Calculated properties

C32H28Co3N6O10 (P-1); r2SCAN+rVV10 shifted to the HSE06 gap; refractive index at long wavelengths 1.73; electronic permittivity 3.00; refractive index at 589 nm 1.77; birefringence at long wavelengths 0.212; birefringence at 589 nm 0.251; Abbe number 22